We ran r2SCAN with HSE06 band edges on P on the Si site in wurtzite-stannite Cu₂CdSiS₄ (remark: further charges may be stable) and found that its ZPL for capture of a valence-band hole (initial charge state -1) is 1.65 eV, its Franck–Condon shift for hole capture at charge -1 is 0.63 eV, its average phonon energy for hole capture in charge state -1 is 9 meV, its lower-bound estimate of the Huang–Rhys parameter S for hole trapping in charge state -1 is 72.5, its classical barrier ΔEb for non-radiative hole capture in the -1 charge state is 0.41 eV and its luminescence peak if a centre of charge -1 captures a hole radiatively is 1.02 eV.
We ran HSE12 on a freestanding sheet of LaFI₂ (parallel-stacked bilayer, I on top of I) and found that its computed band gap is 4.09 eV.
When the (105) surface plane of intermetallic Nb₂Mo (I4/mmm) is calculated with r2SCAN, the surface energy γ is 2.65 J/m2.
When Ti2NbC (R-3m) is calculated with r2SCAN, the wavelength of the reflectance dip is 460 nm and the reflectance at the local minimum of the reflection spectrum is 45 %.
When intermetallic Ti₄ZnGa₃ (Fmmm) is calculated with r2SCAN, the B0 is 127 GPa.
When intermetallic TiNb₆Mn₂ (C2/m) is calculated with r2SCAN, the mean net atomic charge of Ti from Bader analysis is 1.00 e, the mean net atomic charge of Nb from Bader analysis is 0.02 e and the mean net atomic charge of Mn from Bader analysis is -0.55 e.
We ran r2SCAN on MgTiPtGa (F-43m) and found that its elastic stiffness C11 is 143 GPa, its elastic stiffness C12 is 127 GPa and its elastic stiffness C44 is 73.5 GPa.
When LaPtAuAl5 (Imm2) is calculated with r2SCAN, the lanthanum 5d occupation number per atom is 2.1, the normalized first moment of the occupied La 5d projected density of states about EF is -2.70 eV, the lanthanum 4f occupation number per atom is 0.2, the normalized first moment of the occupied La 4f projected density of states about EF is -1.64 eV, the platinum 5d occupation number per atom is 9.0 and the normalized first moment of the occupied Pt 5d projected density of states about EF is -4.62 eV.
We ran r2SCAN on scandium manganese boride (ScMn₂B₄) (Immm) and found that its density of electronic states at εF is 0.28 per eV per atom.
When the H vacancy in C₁₃H₈AgF₃N₂O₃S₂ (P-1) (2i position, fractional coordinates 0.47, 0.64, 0.51) is calculated with HSE06, the charge-state transition level (+/0) referenced to the VBM is 0.28 eV, the donor ionization energy (+/0) is 3.13 eV, the acceptor ionization energy (0/−) is 2.36 eV and the charge-state transition level (0/−) under the CBM is 1.05 eV.
When cesium palladium uranium sulfide (CsPdUS₃) (Cmcm) is calculated with r2SCAN+rVV10, the distance to the convex hull is 0.0 meV/atom, the E_coh per atom is 4.88 eV atom⁻¹, the density is 6.19 g/cc and the formation energy with SOC is -1.475 eV atom⁻¹.
When YSbS₃ (P2₁/m) is calculated with r2SCAN+rVV10, the mean Y Bader volume is 14.7 Å^3, the mean Sb Bader volume is 20.0 Å^3 and the mean S Bader volume is 26.7 Å^3.
When manganese indium oxide (Mn₂InO₅) (Cmcm) is calculated with r2SCAN+U, the magnitude of CQ(In) is 63.6 MHz and the highest pure quadrupole resonance frequency of indium is 10.5 MHz.
We ran r2SCAN+U+rVV10 on lithium manganese iodide (Li₂Mn₃I₈) (R-3m) and found that its mean net atomic charge of Li from Bader analysis is 0.92 e, its mean net atomic charge of Mn from Bader analysis is 1.22 e and its mean net atomic charge of I from Bader analysis is -0.69 e.
We ran r2SCAN on intermetallic SrPtIn₅ (P4/mmm) and found that its PDOS(EF) of strontium 4d orbitals per eV per atom of Sr is 0.32, its PDOS(EF) of platinum 5d orbitals per eV per atom of Pt is 0.18, its PDOS(EF) of indium 5s orbitals per eV per atom of In is 0.070 and its PDOS(EF) of indium 5p orbitals per eV per atom of In is 0.27.
When Fe₅(TeO₃)₆Cl₂ (P1) is calculated with r2SCAN+U+rVV10, the elastic stiffness C24 is -19.3 GPa, the elastic stiffness C25 is 4.0 GPa, the elastic stiffness C26 is -1.7 GPa, the elastic stiffness C34 is -31.5 GPa, the elastic stiffness C35 is 1.8 GPa and the elastic stiffness C36 is 4.3 GPa.
We ran HSE06 on a randomly mixed alloy of Hf₀.₂₅Zr₀.₇₅Se₃ (P2₁/m) and found that its computed E_gap with SO coupling is 0.99 eV, its computed minimum vertical gap between the valence and conduction bands is 1.36 eV and its computed band gap bowing parameter is -0.06 eV.
When cadmium diarsenide (CdAs₂) (I4₁22) is calculated with r2SCAN+D4, the computed band gap is 0.63 eV. When it is measured, the band gap is 1.0 eV (298 K).
We ran r2SCAN on LuFe6Sn6 (P6/mmm) (remark: metallic, and in good metals electrons carry most of the heat) and found that its B/G is 1.63, its longitudinal wave speed cL is 4.61 km/s, its transverse elastic wave velocity vt is 2.68 km/s, its average acoustic velocity is 2.97 km/s, its Debye temp. is 342 K and its minimum lattice thermal conductivity κ_min is 0.83 W/(m K).
We ran r2SCAN on LaZrO2 (P3) (remark: the magnetic order is undecided) and found that its net magnetic moment μ is 0.01 μB/atom.
When intermetallic HfZr₃Zn₂ (P4mm) (constrained to the HfZr₃Au₂ lattice) is calculated with HSE06, the density of electronic states g(E) within roughly 0.2 eV on either side of the Fermi level is 0.641 states/eV per atom.
When Zr7Ni3 (P63mc) is calculated with r2SCAN, the electric field gradient Vzz at Ni is 8.19 ×10²¹ V/m², the EFG asymmetry parameter η at the Ni site is 0.11, the magnitude of CQ(Ni) is 32.1 MHz and the highest pure quadrupole resonance frequency of nickel is 16.1 MHz.
When LiNi2O4 (Imma) is calculated with r2SCAN+U, the volume magnetization μ0M is 0.18 T.
We ran r2SCAN on α-rubidium oxalate and found that its elastic stiffness C44 is 9.3 GPa, its elastic stiffness C55 is 10.8 GPa, its elastic stiffness C66 is 11.3 GPa, its elastic stiffness C15 is -2.9 GPa, its elastic stiffness C25 is -0.3 GPa and its elastic stiffness C35 is 0.5 GPa.